Computed values

We ran GGA-PBEsol on Ta2Ti4C3N3 in P3m1 and found that its unit-cell volume (Z = 1) is 120.2 Å³ and its volume per atom is 10.02 Å³.

We ran BLYP on tetragonal Mg2PbP2 (magnesium lead phosphide) in P-4m2 and found that its cell volume V (5 atoms) is 119.1 Å³ and its volume per atom is 23.82 Å³.

We ran PET-OMat-S (machine-learned potential) on monoclinic Ru-Ni compound RuNi in P2/m and found that its conventional cell volume is 74.25 Å³ and its number of formula units Z is 3.

We ran GGA-PBEsol on tetragonal SnCdS2 (tin cadmium sulfide) in P4/mmm and found that its unit cell volume (Z = 1) is 86.31 Å³.

We ran r2SCAN+rVV10 on rutile TiO2 and found that its volume of the unit cell (6 atoms) is 62.32 Å³ and its volume per atom is 10.39 Å³.

When tetragonal SnGeO4 in I41md is calculated with rigid-ion Morse (force field), the unit cell volume is 256.5 Å³ and the number of formula units Z is 4.

When tetragonal Hf-Zr-Pt-In compound HfZrPt12In2 in I4/mmm is calculated with PET-MAD-S 1.6 (machine-learned potential), the cell volume is 519.1 Å³ and the number of atoms in the cell is 32.

When cubic Ta-Ru compound TaRu3 in Pm-3m is calculated with LDA, the volume of the unit cell (Z = 1) is 56.34 Å³ and the volume per atom is 14.09 Å³.

We ran r²SCAN on triclinic Ni3BeSi4 (nickel beryllium silicide) in P-1 and found that its conventional cell volume is 190.2 Å³ and its number of formula units Z is 2.

We ran r²SCAN on YbNi2 in Fd-3m and found that its unit cell volume is 350.6 Å³, its number of formula units Z is 8 and its volume per atom is 14.61 Å³.

When tetragonal MgCs2GeTe4 in I-42m is calculated with HISS, the conventional cell volume (Z = 2) is 618.1 Å³.

When orthorhombic Ta-Nb-Ir compound Ta2Nb2Ir5 in Immm is calculated with HSE, the cell volume V is 282.1 Å³, the number of atoms in the cell is 18 and the volume per atom is 15.67 Å³.

We ran HSE06+D3(BJ) on triclinic In2IClBr4 in P1 and found that its volume of the conventional unit cell is 247.6 Å³ and its number of formula units Z is 1.

When hexagonal W2NbCN2 in P-6m2 is calculated with GGA-PBEsol, the conventional cell volume is 61.93 Å³ and the number of formula units Z is 1.

When tetragonal Tb2FeNiC2 (terbium iron nickel carbide) in P42/mcm is calculated with r²SCAN, the cell volume is 186.4 Å³ and the number of formula units Z is 2.

We ran GGA-PBE on monoclinic SnGeSiS6 in Cc and found that its unit cell volume (Z = 4) is 926.6 Å³ and its volume per atom is 25.74 Å³.